Computed values

[DFT (PBE)] CsBa2TaW2O8N2 (space group P4/mmm): unit cell volume = 259.5 Å³, number of formula units Z = 1
[MACE-MPA-0+D3(BJ) (machine-learned potential)] K5AuO2S (space group P4/mmm): unit cell volume (9 atoms) = 243.4 Å³
[DFT (r2SCAN)] RbInBr4 (space group P21/c): unit cell volume (12 atoms) = 421.9 Å³
[MS2] millerite (nickel sulphide) (space group R3m): unit cell volume (hexagonal axes, 18 atoms) = 256.3 Å³
[r2SCAN+D3(BJ)] Sr2ZnAl3 (space group Cm): unit cell volume (Z = 2) = 289.8 Å³
[GFN1-xTB (tight binding)] In3P2As (space group C2221): unit cell volume (Z = 4) = 648.6 Å³
[DFT (LDA)] Pd3Al (space group Cmmm): unit cell volume = 111.6 Å³, number of formula units Z = 2, volume per atom = 13.95 Å³
[DFT (r2SCAN)] Zr5TaIr2 (space group P-4m2): unit cell volume = 153.8 Å³, number of atoms in the cell = 8
[hybrid DFT (HSE06)] ordered Mg0.2Zn0.8Se (space group P3m1): unit cell volume (20 atoms) = 476.4 Å³
[DFT (PBEsol)] NaLiBi2Se4 (space group P4mm): unit cell volume = 203.8 Å³, number of atoms in the cell = 8
[r2SCAN+rVV10] Na2PdSe2 (space group Immm): unit cell volume = 217.4 Å³, number of atoms in the cell = 10, volume per atom = 21.74 Å³
[r2SCAN+rVV10] spinel Lu2MgSe4: unit cell volume (56 atoms) = 1484 Å³
[DFT (PBEsol)] TlGeI3 (space group R3m): unit cell volume (hexagonal axes, 15 atoms) = 593.3 Å³
[DFT (PBEsol)] sodium pyrosulphate (Na2S2O7) (space group P1): unit cell volume (Z = 1) = 177.1 Å³
[PET-OMat-S (machine-learned potential)] K2CdGeSe3S (space group Cmc21): unit cell volume (32 atoms) = 906.2 Å³
[hybrid DFT (HSE06)] Pb2SnO4 (space group P42/mbc): unit cell volume (28 atoms) = 495.0 Å³
[DFT (r2SCAN)] NaV2O4 (space group Cmcm): unit cell volume (Z = 4) = 277.8 Å³
[r2SCAN+rVV10] C9H14N2O2 (space group P21): unit cell volume (Z = 2) = 436.3 Å³
[SCAN] GaAlN2 (space group P4/mmm): unit cell volume (4 atoms) = 35.26 Å³
[AM05] Pb2ZnSe2Te (space group I-4m2): unit cell volume (Z = 2) = 415.2 Å³, volume per atom = 34.60 Å³
[DFT (PBEsol)] CuTiO2 (space group R3m): unit cell volume (hexagonal axes, Z = 3) = 118.5 Å³
[DFT (r2SCAN)] SrCa2Zn4ON4 (space group R3m): unit cell volume (hexagonal axes, Z = 3) = 468.0 Å³
[revTPSS] Ti2NbGe2Si4 (space group C222): unit cell volume (18 atoms) = 258.6 Å³, volume per atom = 14.37 Å³
[GAM] ordered AlP0.5Sb0.5 (space group P3m1): unit cell volume = 100.8 Å³, number of atoms in the cell = 4